crystal; symmetry; system; functional; Sommerfeld coefficient γ [mJ/(mol K²)]
Pt2NiCo5; Amm2, orthorhombic; -; PBEsol+DMFT; 174.96
CuAg4Co3; P2/m, monoclinic; under biaxial strain of +1.5% in the (001) plane; PBEsol+DMFT; 164.56
NbAg2; P6/mmm; +1.12% shear strain between [0001] and [1-100]; PBEsol+DMFT; 2.403
CdNi4Sb; C2/m, monoclinic; -; PBEsol+DMFT; 14.898